Calculated properties

γ-TiCu in P4/nmm by PBE -> unit cell volume (Z = 2) 57.77 Å³
Fe4Pt3Pd2 in C2/m by PBEsol -> volume of the unit cell 243.8 Å³, number of atoms in the cell 18
UGe3 in Pm-3m by rVV10 -> volume of the unit cell 77.08 Å³, number of formula units Z 1
Lu5Ge3 in P63/mcm by r2SCAN+rVV10 -> unit-cell volume (Z = 2) 359.5 Å³
SrFePt in Imma by PET-OMat-S (machine-learned potential) -> unit cell volume 234.2 Å³, number of atoms in the cell 12
SrTiPt2Ga in I-4m2 by PBEsol -> unit cell volume 196.6 Å³, number of formula units Z 2, volume per atom 19.66 Å³
B-V2O5 in C2/c by r2SCAN+U -> volume of the unit cell 285.6 Å³, number of formula units Z 4
Cu2GeTe3 (copper germanium telluride) in Cmc21 by r2SCAN -> volume of the unit cell (24 atoms) 643.3 Å³
KCdSbCl6 in P312 by HSE06 -> cell volume V 286.5 Å³, number of formula units Z 1
B1 chromium monocarbide by PBEsol -> volume of the conventional unit cell 65.59 Å³, number of atoms in the cell 8, volume per atom 8.198 Å³
LaNiSiN in P4/nmm by PET-OMAD-S (machine-learned potential) -> unit-cell volume 120.4 Å³, number of atoms in the cell 8
BiCoO3 (bismuth cobaltite) in Pnma by HSE06 -> cell volume V (Z = 4) 215.4 Å³
Ra2YMoO6 in Fm-3m by GAM -> unit cell volume 632.2 Å³, number of atoms in the cell 40, volume per atom 15.81 Å³
ZrNbSn2Sb2 in P4mm by PBEsol -> unit-cell volume (Z = 1) 133.8 Å³, volume per atom 22.30 Å³
Cd2SSe in Pmmn by MACE-MPA-0 (machine-learned potential) -> volume of the unit cell 178.2 Å³, number of formula units Z 2, volume per atom 22.28 Å³
AuF3 in C2/m by rev-vdW-DF2 (remark: doubtful: it relaxed to a cell whose proportions differ from the given one's by over 8%) -> unit cell volume (16 atoms) 252.1 Å³